With r²SCAN+rVV10 with HSE06 band edges, we obtain for the orthorhombic Ge2ON2(110)/orthorhombic GdScO3(110) interface (remark: 4f levels left out) a valence offset (film less substrate) of 0.551 eV and a conduction offset (film less substrate) of -1.27 eV.
Calculations on tetragonal ordered GaP0.8Sb0.2 (space group No. 119) with PBEsol yield a hole mass (harmonic mean over directions) of 0.171 m_e, a shear modulus (Hill average) of 46.42 GPa, a Young's modulus (Hill average) of 115.8 GPa, an elastic constant C11 of 148.3 GPa and an elastic constant C12 of 26.71 GPa.